DFT results

Formula & Symmetry & Theory & Lightness in the CIE L*a*b* color space & Redness (a*) & CIELAB b* (+ yellow, − blue) & Chroma C* \\
\hline
Pt3ScSr2As4 & P-4m2 & DFT-r2SCAN & 68 & -2 & 0.00 & 2 \\
TiAuZnAl & Pmmm & DFT-r2SCAN & 75 & 2 & 8 & 8 \\
GaZn2IrSc4 & R-3m & DFT-r2SCAN & 74 & 1 & 5 & 5 \\
AuCu4Pd3 & P4/mmm & DFT-r2SCAN & 83 & 1 & 5 & 5 \\
BiIn5Ca6 & Cmmm & DFT-r2SCAN & 81 & 5 & 4 & 6 \\
Ba3Zn2Ge3 & Cmcm & DFT-r2SCAN & 78 & 0.00 & -2 & 2 \\
RhCaGe2 & Cmcm & DFT-r2SCAN & 70 & 3 & 1 & 3 \\
Bi3GaPd12 & P4/mmm & DFT-r2SCAN & 85 & -1 & 1 & 1 \\
Pt2P & Cmc21 & DFT-r2SCAN & 78 & 0.00 & 5 & 5 \\
IrTi3N & Imma & DFT-r2SCAN & 73 & 5 & 2 & 5 \\
SnAl2Y2Si & Amm2 & DFT-r2SCAN & 78 & -1 & 1 & 2 \\
AuAgCs2 & Amm2 & DFT-r2SCAN & 64 & -2 & -1 & 2 \\
Ga2NiCa2 & C2/m & DFT-r2SCAN & 82 & 0.00 & 8 & 8 \\
TiZr3Sb2P2 & P3m1 & DFT-r2SCAN & 74 & 1 & 0.00 & 1 \\
Zn2Ni9Ti & P4/mmm & DFT-r2SCAN & 85 & 2 & 5 & 5 \\
Ni4LaCaGe2 & P-6m2 & DFT-r2SCAN & 74 & 0.00 & 4 & 4 \\